crystal  space group  system  measured  theory  result
FeO  P42/mmc  -  FeO (Fm-3m): formation enthalpy = -272 kJ/mol, or -1.41 eV/atom  r2SCANh  formation energy -1.4 eV per atom
HgI4  C222  -  -  r2SCAN+rVV10  volume 44 Å³ per atom
trigonal ZnBeS2  P3m1  phosphorus substitutional on sulfur (PS)  -  r2SCAN+rVV10, against HSE06's band edges  defect's donor level, below the conduction-band bottom 4.20 eV; dopant's acceptor level above the valence-band top 0.77 eV; defect's deepest level, from the nearer band edge 0.77 eV
orthorhombic Li3AlSiO5  Pna21  -  -  r2SCAN meta-GGA  density 2.62 g/cm³; energy above competing phases -8 meV/atom; cohesive energy 5.55 eV/atom
tetragonal LiSb2Te  P4/mmm  -  -  r2SCAN+rVV10, for the best-conducting or the mean polarisation  energy of the lowest plasmon for the best-conducting or the mean polarisation 4.86 eV
hexagonal TiMnAs  P-62m  -  -  DFT (PBE)  volume 14 Å³ per atom
hexagonal HfZrN2  P-6m2  -  -  PET-OMAD-S (machine-learned potential)  formation energy -1.9 eV per atom
Si3CGe2  P3m1  at 2 GPa  -  GFN1-xTB (tight binding)  calculated band gap 0.0 eV
calomel (mercury monochloride)  -  -  density = 7.15 g/cm³ (298 K)  r2SCAN+D4  density 7.14 g/cm³; energy above competing phases -87 meV/atom
tetragonal AlPSe4  I-4  -  -  DFT (PBEsol)  long-wavelength refractive index (mean over directions) 2.703
trigonal Al3AsSb2  P3m1  -  -  LAK  volume 28 Å³ per atom
zincblende gallium(III) antimonide  F-43m  biaxially strained by +2% in the (001) plane, cell otherwise fixed  -  DFT (PBEsol)  energy relative to the unstrained cell 7.054 meV/atom
CuIr  P4/mmm  -  -  r2SCAN meta-GGA  phonon-limited resistivity at 300 K 16 μΩ cm
knock-on displacement of Cd in GaN at a strain of −2%  -  -  -  VASP (LDA)  least electron energy that displaces 747 keV; energy of the Frenkel pair 10.9 eV; barrier against return 0.489 eV; pair's relaxation volume 13.3 Å³
monoclinic Cs4PdSn4  C2/c  -  -  r2SCAN meta-GGA  density 4.83 g/cm³; energy above competing phases -5 meV/atom; cohesive energy 2.64 eV/atom
LaCu3Fe4O12  Im-3  -  -  r2SCAN+U  density 6.04 g/cm³; energy above competing phases -3 meV/atom
tetragonal La2Rh2In  P4/mbm  -  -  r2SCAN meta-GGA  magnetic moment 0.0 μB per atom
cubic MgInF3  Pm-3m  -  -  r2SCAN+rVV10  density 4.89 g/cm³; energy above competing phases 93 meV/atom; cohesive energy 4.41 eV/atom
trigonal Ru2PtAg  P3m1  gold substitutional on ruthenium (AuRu) (site 5 of 6), with 5.56% gold  -  DFT (PBE)  density of states within about 0.4 eV of the Fermi level 0.767 states/eV per atom
cubic KFeAlH6  F-43m  -  -  DFT (PBE)  volume 11 Å³ per atom
orthorhombic La2PtSn6  Cmmm  -  -  r2SCAN meta-GGA  density 7.95 g/cm³; energy above competing phases 13 meV/atom; cohesive energy 4.33 eV/atom; states at Fermi level 0.37 per eV per atom
rhombohedral AlTaCSi  R3m  -  -  AM05  density of states within about 0.2 eV of the Fermi level 0.258 states/eV per atom; mean Fermi velocity 6.496 10⁵ m/s
BeCN2  Pna21  -  -  DD-r2SCANH  calculated band gap 7.8 eV
half-Heusler ZrCoAs  -  -  -  AM05  electron effective mass 2.34 electron masses